Simulation summary

When Sn (α) is measured, the band gap is 0.0 eV (300 K, direct). With HISS+SOC, we obtain for Sn [R-3m] a calculated E$_{g}$ of 0.00 eV.
With vdW-DF-cx, we obtain for ScTiNi [Pnma] a density of states N(E) averaged over approximately E$_{F}$ ± 0.4 eV of 0.886 states/eV per atom.
With r²SCAN+rVV10, we obtain for ordered LiIn$_{0.125}$Ga$_{0.875}$Te$_{2}$ [P2] a modulus of elasticity in shear of 14 GPa and a Young's modulus of 36 GPa.
Calculations on Mo2NiBaO8 [R-3, rhombohedral] with HSE06 yield a largest absolute integrated magnetization in any Ni atomic sphere of 1.72 μB.
Calculations on ZnTi$_{2}$N [Cmcm] with r2SCAN yield a CIE 1976 lightness of 78, a color coordinate a* of -2, a CIE b* of 3 and a CIELAB chroma C* of 3.
With r2SCAN, we obtain for TbFe6Sn6 [Cmcm] a number of electrons in occupied 5p states per Sn atom of 2.9 and a Sn 5p-band center vs. E$_{F}$ (occupied states) of -3.82 eV.
Calculations on Sn$_{2}$Au$_{2}$Ca [P4/nmm] with r2SCAN yield a number of electrons in occupied 5d states per Au atom of 9.7, an Au 5d-band center vs. E$_{F}$ (occupied states) of -5.07 eV, a number of electrons in occupied 5s states per Sn atom of 1.6, a Sn 5s-band center vs. E$_{F}$ (occupied states) of -7.51 eV, a number of electrons in occupied 5p states per Sn atom of 3.2 and a Sn 5p-band center vs. E$_{F}$ (occupied states) of -3.19 eV.
Calculations on I4/mmm MoSi2(110) on P-1 Fe3Al2Si3(001) with r²SCAN+rVV10 (remark: this method failed a lab check: work of separation) yield a work of interfacial separation of 3.91 J m-2.
With r2SCAN, we obtain for PdCaP [I4$_{1}$md] a real permittivity ε′ at 633 nm of 0.40 and a dielectric loss factor ε″ at 633 nm wavelength of 16.
With r²SCAN+rVV10, we obtain for NiSiSe$_{3}$ [C2/m] a B/G of 1.86, a speed of sound (longitudinal) of 3.09 km s⁻¹, a transverse acoustic velocity of 1.73 km s⁻¹, a mean sound speed of 1.92 km s⁻¹, a characteristic Debye temperature Θ of 202 K and a κ$_{min}$ of 0.45 W/mK.
With r²SCAN+rVV10 with HSE06 band edges, we obtain for orthorhombic SrV$_{2}$O$_{6}$(101) covered by B2 YAg(110) (remark: this method failed a lab check: a barrier's change between two metals on one substrate) a Schottky barrier height for electrons of 0.44 eV and a Schottky barrier height for holes of 3.76 eV.
Calculations on Li3Ca2TaSe6 [C2/m] with r2SCAN yield a Ca-site V$_{zz}$ of -0.27 ×10²¹ V/m², a (V$_{xx}$ − V$_{yy}$)/V$_{zz}$ at the Ca site of 0.55, an unsigned quadrupole coupling constant (QCC) of Ca of 0.271 MHz, a highest nuclear quadrupole resonance frequency of calcium of 0.056 MHz, a Ta-site V$_{zz}$ of -3.45 ×10²¹ V/m² and a (V$_{xx}$ − V$_{yy}$)/V$_{zz}$ at the Ta site of 0.46.